{"compound": "Al2Au4Y", "space_group": "Pnma", "method": "r2SCAN", "Y 4d partial density of states at the Fermi level per eV per Y atom": 0.81, "Au 5d partial density of states at the Fermi level per eV per Au atom": 0.088, "Al 3p partial density of states at the Fermi level per eV per Al atom": 0.50}
{"compound": "Mg3La5", "space_group": "P4/mmm", "method": "r2SCAN", "La 5d partial density of states at the Fermi level per eV per La atom": 1.06, "La 4f partial density of states at the Fermi level per eV per La atom": 0.10}
{"compound": "Ga2Pt2MgY", "space_group": "P-3m1", "method": "r2SCAN", "Y 4d partial density of states at the Fermi level per eV per Y atom": 0.61, "Pt 5d partial density of states at the Fermi level per eV per Pt atom": 0.25, "Ga 4s partial density of states at the Fermi level per eV per Ga atom": 0.050, "Ga 4p partial density of states at the Fermi level per eV per Ga atom": 0.56}
{"compound": "Pt2Ca3Ba2", "space_group": "C2/m", "method": "r2SCAN", "Ba 5d partial density of states at the Fermi level per eV per Ba atom": 0.78, "Ca 3d partial density of states at the Fermi level per eV per Ca atom": 0.29, "Pt 5d partial density of states at the Fermi level per eV per Pt atom": 0.075}
{"compound": "Sr5Al5Si", "space_group": "P-6m2", "method": "r2SCAN", "Sr 4d partial density of states at the Fermi level per eV per Sr atom": 0.31, "Al 3p partial density of states at the Fermi level per eV per Al atom": 0.33, "Si 3p partial density of states at the Fermi level per eV per Si atom": 0.43}
{"compound": "Mg2MnTaN4", "space_group": "P2/m", "method": "r2SCAN", "Mn 3d partial density of states at the Fermi level per eV per Mn atom": 0.46, "Ta 5d partial density of states at the Fermi level per eV per Ta atom": 0.29, "N 2p partial density of states at the Fermi level per eV per N atom": 0.11}
{"compound": "Ba6IrPdAu2", "space_group": "R3", "method": "r2SCAN", "Ba 5d partial density of states at the Fermi level per eV per Ba atom": 0.69, "Ir 5d partial density of states at the Fermi level per eV per Ir atom": 0.19, "Pd 4d partial density of states at the Fermi level per eV per Pd atom": 0.065, "Au 5d partial density of states at the Fermi level per eV per Au atom": 0.024}
{"compound": "Al3AuHf2", "space_group": "R-3m", "method": "r2SCAN", "Hf 5d partial density of states at the Fermi level per eV per Hf atom": 0.91, "Au 5d partial density of states at the Fermi level per eV per Au atom": 0.11, "Al 3p partial density of states at the Fermi level per eV per Al atom": 0.14}
{"compound": "BaAuSn2Ge", "space_group": "I4mm", "method": "r2SCAN", "Ba 5d partial density of states at the Fermi level per eV per Ba atom": 0.13, "Au 5d partial density of states at the Fermi level per eV per Au atom": 0.045, "Sn 5s partial density of states at the Fermi level per eV per Sn atom": 0.041, "Sn 5p partial density of states at the Fermi level per eV per Sn atom": 0.21, "Ge 4s partial density of states at the Fermi level per eV per Ge atom": 0.021, "Ge 4p partial density of states at the Fermi level per eV per Ge atom": 0.22}
{"compound": "Cu2NdSi2", "space_group": "I4/mmm", "method": "r2SCAN", "Nd 5d partial density of states at the Fermi level per eV per Nd atom": 0.39, "Cu 3d partial density of states at the Fermi level per eV per Cu atom": 0.086, "Si 3p partial density of states at the Fermi level per eV per Si atom": 0.24}
{"compound": "CuLaGe", "space_group": "P6_3/mmc", "method": "r2SCAN", "La 5d partial density of states at the Fermi level per eV per La atom": 0.36, "La 4f partial density of states at the Fermi level per eV per La atom": 0.019, "Cu 3d partial density of states at the Fermi level per eV per Cu atom": 0.040, "Ge 4s partial density of states at the Fermi level per eV per Ge atom": 0.002, "Ge 4p partial density of states at the Fermi level per eV per Ge atom": 0.088}
{"compound": "Ga2Ag3Ba", "space_group": "Cmcm", "method": "r2SCAN", "Ba 5d partial density of states at the Fermi level per eV per Ba atom": 0.87, "Ag 4d partial density of states at the Fermi level per eV per Ag atom": 0.064, "Ga 4s partial density of states at the Fermi level per eV per Ga atom": 0.062, "Ga 4p partial density of states at the Fermi level per eV per Ga atom": 0.52}
{"compound": "AgPdYLa", "space_group": "F-43m", "method": "r2SCAN", "La 5d partial density of states at the Fermi level per eV per La atom": 0.86, "La 4f partial density of states at the Fermi level per eV per La atom": 0.12, "Y 4d partial density of states at the Fermi level per eV per Y atom": 0.98, "Pd 4d partial density of states at the Fermi level per eV per Pd atom": 0.22, "Ag 4d partial density of states at the Fermi level per eV per Ag atom": 0.070}
{"compound": "GaCo4La", "space_group": "P-6m2", "method": "r2SCAN", "La 5d partial density of states at the Fermi level per eV per La atom": 0.39, "La 4f partial density of states at the Fermi level per eV per La atom": 0.091, "Co 3d partial density of states at the Fermi level per eV per Co atom": 1.02, "Ga 4s partial density of states at the Fermi level per eV per Ga atom": 0.046, "Ga 4p partial density of states at the Fermi level per eV per Ga atom": 0.39}
{"compound": "V3Ru", "space_group": "Cmcm", "method": "r2SCAN", "V 3d partial density of states at the Fermi level per eV per V atom": 0.45, "Ru 4d partial density of states at the Fermi level per eV per Ru atom": 0.21}
{"compound": "ReEuBa2O6", "space_group": "I4/m", "method": "r2SCAN", "Ba 5d partial density of states at the Fermi level per eV per Ba atom": 0.076, "Eu 5d partial density of states at the Fermi level per eV per Eu atom": 0.10, "Eu 4f partial density of states at the Fermi level per eV per Eu atom": 1.83, "Re 5d partial density of states at the Fermi level per eV per Re atom": 1.54, "O 2p partial density of states at the Fermi level per eV per O atom": 0.18}